First-principles data

Compound  Symmetry  Case  Functional  Remark  Result  lab value
amorphous Ni67W17Zr16 alloy  -  -  r²SCAN  a learned potential made the glass  density 10.671 g/cm3; formation energy relative to the pure elements -0.087 eV per atom  -
ZnMg3N2O  P4/mmm, No. 123  -  r²SCAN  -  density 3.897 g/cm3; mean NN distance 1.962 Å; a-axis lattice constant 3.088 Å; unit-cell parameter c 8.145 Å; avg. NN distance at the Zn site (2 neighbors) 1.829 Å  -
AlHf4N3  P63/mmc  -  r²SCAN  -  density 11.94 g/cm3; energy above the lowest-energy combination of other phases 21 meV per atom; cohesive energy (E_coh) 6.97 eV per atom; total density of states (TDOS) at E_F 0.23 per eV per atom  -
Ti2OSe2  I4/mmm, No. 139  -  r2SCAN+rVV10  -  density 4.67 g/cm3; energy above the lowest-energy combination of other phases 67 meV per atom; cohesive energy (E_coh) 5.55 eV per atom; total density of states (TDOS) at E_F 0.07 per eV per atom  -
ZnSi2O5  P21, No. 4  -  r²SCAN  -  density 3.15 g/cm3; energy above the lowest-energy combination of other phases 15 meV per atom; cohesive energy (E_coh) 5.80 eV per atom  -
GaCoBiO6  P42nm, No. 102  -  r2SCAN+U+rVV10  -  density 7.56 g/cm3; energy above the lowest-energy combination of other phases 106 meV per atom  -
amorphous 73.6ZnO·22.8SnO2·3.6In2O3  -  -  r2SCAN+rVV10  a learned potential made the glass  density 5.968 g/cm3; tensile modulus 103.210 GPa; mean cationic coordination number ⟨CN⟩ 4.674; average nearest-neighbor bond length 2.023 Å; formation energy relative to the pure elements -1.621 eV per atom  -
Sn2GaLa5  I4/mcm, No. 140  -  r²SCAN  -  density 6.38 g/cm3  -
Ba3Sb2O8  R-3m, No. 166  -  r²SCAN  -  density 5.69 g/cm3; energy above the lowest-energy combination of other phases 60 meV per atom; cohesive energy (E_coh) 4.91 eV per atom  -
Co2Ir  Cm  -  r²SCAN  -  density 14.09 g/cm3; cohesive energy (E_coh) 5.50 eV per atom; total density of states (TDOS) at E_F 0.78 per eV per atom  -
amorphous 28.8Al2O3·22.7Nb2O5·27.3MgO·21.2HfO2  -  -  r2SCAN+rVV10  a learned potential made the glass  density 4.69 g/cm3  -
a-In13Ge15Se72  -  -  r2SCAN+rVV10  a learned potential made the glass  density 4.608 g/cm3; tensile modulus 18.106 GPa; mean number of nearest neighbours 2.763; average nearest-neighbor bond length 2.491 Å; formation energy relative to the pure elements -0.247 eV per atom  -
Mo3Y2Si4  P21/c, No. 14  -  r²SCAN  -  density 6.36 g/cm3; energy above the lowest-energy combination of other phases 7 meV per atom; cohesive energy (E_coh) 5.55 eV per atom; total density of states (TDOS) at E_F 0.32 per eV per atom  -
rock-salt GaAs  Fm-3m  -  r²SCAN  -  density 6.35 g/cm3; energy above the lowest-energy combination of other phases 419 meV per atom; cohesive energy (E_coh) 2.89 eV per atom; total density of states (TDOS) at E_F 0.53 per eV per atom  GaAs (F-43m): density = 5.32 g/cm³ (semi-insulating); GaAs (sphalerite, F-43m): cohesive energy = 151.7 kcal/mol (heat of atomization from formation and evaporation heats)
Ag2NbO6P  C2/m, No. 12  -  r²SCAN  -  density 5.43 g/cm3  -
amorphous Co83Si6B11 alloy  -  -  r²SCAN  a learned potential made the glass  density 8.337 g/cm3; mean number of nearest neighbours 12.325; average nearest-neighbor bond length 2.444 Å; formation energy relative to the pure elements 0.024 eV per atom  -
Pr3La  I4/mmm, No. 139  -  r²SCAN  -  density 6.31 g/cm3; energy above the lowest-energy combination of other phases 25 meV per atom; total density of states (TDOS) at E_F 1.57 per eV per atom  -
amorphous Fe58Co28Zr14 alloy  -  -  r²SCAN  a learned potential made the glass  density 7.801 g/cm3; mean number of nearest neighbours 12.65; average nearest-neighbor bond length 2.658 Å; formation energy relative to the pure elements 0.009 eV per atom  -
a-Si0.67Al0.21Zr0.12O0.517N0.919  -  -  r2SCAN+rVV10  a learned potential made the glass  density 3.304 g/cm3; tensile modulus 180.610 GPa; mean cationic coordination number ⟨CN⟩ 4.254; average nearest-neighbor bond length 1.816 Å; formation energy relative to the pure elements -1.814 eV per atom  -
AlNi3LiO5  Cm, No. 8  -  r2SCAN+U  -  density 5.52 g/cm3; energy above the lowest-energy combination of other phases 34 meV per atom  -
Fe5GeSi4  R-3m, No. 166  -  r²SCAN  -  density 7.30 g/cm3; energy above the lowest-energy combination of other phases 95 meV per atom; cohesive energy (E_coh) 4.73 eV per atom; total density of states (TDOS) at E_F 0.15 per eV per atom  -
amorphous 86ZrO2·14BaO  -  -  r2SCAN+rVV10  a learned potential made the glass  density 5.377 g/cm3; tensile modulus 110.766 GPa; mean cationic coordination number ⟨CN⟩ 6.571; average nearest-neighbor bond length 2.242 Å; formation energy relative to the pure elements -3.617 eV per atom  -
InCuO  P3, No. 143  -  r²SCAN  -  density 7.98 g/cm3; energy above the lowest-energy combination of other phases 69 meV per atom; cohesive energy (E_coh) 4.02 eV per atom; total density of states (TDOS) at E_F 0.16 per eV per atom  -
In3BN4  P-43m, No. 215  -  r²SCAN  -  density 6.811 g/cm3; mean NN distance 1.838 Å; a-axis lattice constant 4.646 Å; average distance between B and its 4 nearest neighbours 1.643 Å; average distance between In and its 4 nearest neighbours 2.163 Å  -
amorphous 85.1TiO2·14.9Al2O3  -  -  r2SCAN+rVV10  a learned potential made the glass  density 3.804 g/cm3; tensile modulus 143.016 GPa; mean cationic coordination number ⟨CN⟩ 5.505; average nearest-neighbor bond length 1.923 Å; formation energy relative to the pure elements -3.274 eV per atom  -
ZnBa3O4  Pmm2, No. 25  -  r²SCAN  -  density 6.05 g/cm3; energy above the lowest-energy combination of other phases 99 meV per atom; cohesive energy (E_coh) 4.80 eV per atom  -
Pt2Pd2V  P4/n, No. 85  (2,2) superlattice  r²SCAN  -  density 14.82 g/cm3; mean NN distance 2.677 Å; a-axis lattice constant 6.180 Å; unit-cell parameter c 7.675 Å; average distance between Pt and its 12 nearest neighbours 2.747 Å; average distance between Pd and its 12 nearest neighbours 2.753 Å  -
TaCu3Se2Te2  Cmm2, No. 35  -  r²SCAN  -  density 6.614 g/cm3; mean NN distance 2.484 Å; a-axis lattice constant 8.141 Å; unit cell dimension b 8.349 Å; unit-cell parameter c 5.797 Å; avg. NN distance at the Cu site (4 neighbors) 2.530 Å  -
amorphous Hf92Si8 oxide  -  -  r2SCAN+rVV10  a learned potential made the glass  density 8.826 g/cm3; tensile modulus 144.925 GPa; mean cationic coordination number ⟨CN⟩ 6.145; average nearest-neighbor bond length 2.077 Å; formation energy relative to the pure elements -3.661 eV per atom  -
amorphous Sb32As13Te55  -  -  r2SCAN+rVV10  a learned potential made the glass  density 5.77 g/cm3  -
NiMoP  P-62m, No. 189  -  r²SCAN  -  density 8.47 g/cm3; energy above the lowest-energy combination of other phases -41 meV per atom; cohesive energy (E_coh) 5.14 eV per atom; total density of states (TDOS) at E_F 0.79 per eV per atom  density = 8.26 g/cm³ (ordered Fe2P (C22) type, measured density)
Ti6O  P-31c, No. 163  -  r²SCAN  elastically unstable  density 4.73 g/cm3  -